Computed values

rhodium iridium silicide RhIrSi₂ (P2₁/m, no. 11) | r²SCAN | volume 13.9 Å3/atom
tantalum cobalt nickel silicide Ta₂CoNiSi₄ (Pm, no. 6) | HSE06 | formation enthalpy -0.37 eV per atom
intermetallic LaCo₂Al (Pmmn, no. 59), non-spin-polarized | r²SCAN | calculated density 6.33 g/cm^3 | cohesion energy 4.32 eV per atom | density of states at the Fermi energy 1.604 per eV per atom
In₂TeS₂ (I4₁md, no. 109), at T = 300 K | r2SCAN+rVV10 | lattice thermal conductivity (κ_l) along [100] 1.7 W/m-K | κ_ph ∥ b 1.7 W/m-K | c-axis phonon thermal conductivity k_ph 1.8 W/m-K
Ge0.929Si0.071O2 (P42/mnm), random alloy | r²SCAN | formation enthalpy -1.89 eV per atom
thallium silver plutonium telluride Tl₂Ag₂PuTe₄ (C2/m, no. 12) | r2SCAN+rVV10 | energy above hull (E_hull) 3 meV per atom | cohesion energy 3.32 eV per atom | calculated density 8.32 g/cm^3 | SOC-corrected formation energy -0.542 eV per atom
magnesium beryllium cadmium telluride MgBeCd₂Te₄ (Cm, no. 8) | r²SCAN | CBM effective mass 0.14 m_e
ScAsO3 (R3m) | HSE06+BSE | binding energy of the first direct exciton 0.952 eV | E_X (lowest bright state) 5.008 eV | real part of the complex refractive index at 589 nm with excitonic effects 2.124